Simulation summary

PET-OMat-S (machine-learned potential) predicts that Co3Ir (P-6m2) has a cell volume (Z = 1) of 48.31 Å³.
r2SCAN meta-GGA gives SrP2O6 (C2221) a cell volume of 509.0 Å³, a number of atoms in the cell of 36 and a volume per atom of 14.14 Å³.